First-principles data

Crystal & Symmetry & Method & Result \\
\hline
La₅Si₅I₃ & C2/m, monoclinic & r2SCAN+rVV10 & cell volume 1518 Å³; number of formula units Z 4 \\
Cd₂HgSeTe₂ & Cm, monoclinic & HSE06 & cell volume 397.9 Å³; number of formula units Z 2 \\
Ga4P2AsSb & Cm & PET-MAD-S 1.6 (machine-learned potential) & cell volume (16 atoms) 366.3 Å³; volume per atom 22.89 Å³ \\
Be₄Si₃GeP₂Sb₂As₄ & P1, triclinic & PBEsol & cell volume 314.0 Å³; number of atoms in the cell 16 \\